Computed values

r2SCAN+SOC predicts that Zr5MoRh4 (P4/mmm) has a unit cell volume of 178.3 Å³ and a number of atoms in the cell of 10.
r2SCAN+D3(BJ) gives wurtzite CdTe (P6$_3$mc, hexagonal) a volume of the conventional unit cell of 138.5 Å³ and a number of formula units Z of 2.
RPBE predicts that RbNaH2O2 (Pm) has a cell volume V of 113.4 Å³ and a number of formula units Z of 1.
HSEsol predicts that La2Ir3PdSi4 (P-4m2) has a unit cell volume (10 atoms) of 172.9 Å³.
r2SCAN+rVV10 predicts that trigonal BaCdAsI (P$\bar{3}$m1, trigonal) has a volume of the conventional unit cell (Z = 2) of 279.1 Å³.
DFT (LDA) predicts that cubic HgTe (F$\bar{4}$3m, cubic) has a conventional cell volume of 271.6 Å³ and a number of atoms in the cell of 8.
PET-OMAD-S (machine-learned potential) gives bct Sn (I4/mmm, tetragonal) a cell volume of 52.39 Å³ and a number of atoms in the cell of 2.
DFT-r2SCAN predicts that Be2GeSiN4 (I-4) has a cell volume of 140.0 Å³ and a number of formula units Z of 2.
DFT-r2SCAN predicts that cubic Sc$_2$Ir (Fd$\bar{3}$m, cubic) has a volume of the conventional unit cell of 1848 Å³ and a number of formula units Z of 32.
DFT-PBEsol gives Ti3VPd8 (C2/m) (remark: doubtful: it relaxed to a cell whose proportions differ from the given one's by over 8%) a unit cell volume (Z = 2) of 348.7 Å³.
HSEsol gives tetragonal Nb$_5$Si$_3$ (I4/mcm, tetragonal) a volume of the conventional unit cell of 500.8 Å³ and a number of atoms in the cell of 32.
DFT-r2SCAN gives rhombohedral CsTl$_2$LaF$_6$ (R3, rhombohedral) a cell volume V (hexagonal axes, Z = 3) of 699.0 Å³ and a volume per atom of 23.30 Å³.
DFT-r2SCAN predicts that cubic Sc$_3$GaN (Pm$\bar{3}$m, cubic) has a volume of the unit cell of 83.40 Å³ and a number of formula units Z of 1.
DFT-r2SCAN predicts that orthorhombic KBeN (Cmce, orthorhombic) has a volume of the unit cell of 325.5 Å³ and a number of formula units Z of 8.
DFT (LDA) predicts that tetragonal Al$_2$PAs (P$\bar{4}$m2, tetragonal) has a unit cell volume of 84.55 Å³, a number of formula units Z of 1 and a volume per atom of 21.14 Å³.
SCAN+rVV10 predicts that monoclinic SnSTe (P2$_1$/m, monoclinic) has a unit-cell volume (6 atoms) of 171.7 Å³.
DFT-r2SCAN predicts that Re4TcC3 (P-6m2) has a cell volume of 88.64 Å³, a number of formula units Z of 1 and a volume per atom of 11.08 Å³.
DFT (LDA) gives trigonal AlBNSb (P3m1, trigonal) a unit cell volume of 129.3 Å³ and a number of atoms in the cell of 8.
DFT-r2SCAN predicts that triclinic Na$_2$Ni$_2$ZrS$_4$ (P$\bar{1}$, triclinic) has a cell volume V (Z = 1) of 162.3 Å³.
DFT-PBEsol gives tetragonal PbTe$_3$ (P4/nmm, tetragonal) a unit cell volume of 257.2 Å³, a number of atoms in the cell of 8 and a volume per atom of 32.16 Å³.
DFT-PBEsol predicts that hexagonal YPt$_2$Al$_3$ (P6/mmm, hexagonal) has a volume of the conventional unit cell (6 atoms) of 103.3 Å³.
DFT-r2SCAN gives orthorhombic SrScF$_5$ (Immm, orthorhombic) a volume of the unit cell (Z = 2) of 245.7 Å³.
TPSS predicts that β-MoSi$_2$ has a unit cell volume of 119.7 Å³ and a number of atoms in the cell of 9.
r2SCAN+D3(BJ) gives rhombohedral MgIn$_2$Se$_4$ (R$\bar{3}$m, rhombohedral) a unit cell volume (hexagonal axes, 21 atoms) of 569.0 Å³ and a volume per atom of 27.10 Å³.
r2SCANh predicts that monoclinic Ag$_4$Ga$_3$Sb(SO$_4$)$_8$ (C2/m, monoclinic) has a unit cell volume (Z = 2) of 1237 Å³ and a volume per atom of 12.89 Å³.
optB88-vdW predicts that tetragonal SeO$_2$ (P4$_1$2$_1$2, tetragonal) has a unit cell volume of 175.9 Å³ and a number of atoms in the cell of 12.
DFT-r2SCAN predicts that NiPtAl2 (P4/mmm) has a volume of the conventional unit cell (4 atoms) of 52.80 Å³ and a volume per atom of 13.20 Å³.
DFT-r2SCAN gives cubic Ca$_3$Ru$_4$Sn$_4$ (I$\bar{4}$3m, cubic) a cell volume of 510.2 Å³, a number of formula units Z of 2 and a volume per atom of 23.19 Å³.
DFT-r2SCAN predicts that Hf2AlC MAX phase (P63/mmc) has a unit cell volume (8 atoms) of 132.2 Å³.
DFT-HSE06 gives YRu2GeSi (I4mm) a cell volume V of 169.2 Å³ and a number of atoms in the cell of 10.
DFT-PBE gives NbWMo (I4mm) a volume of the unit cell (Z = 2) of 99.29 Å³.
DFT-r2SCAN predicts that rhombohedral TiMnCo$_3$Sn$_2$ (R3m, rhombohedral) has a unit-cell volume (hexagonal axes, Z = 3) of 317.1 Å³ and a volume per atom of 15.10 Å³.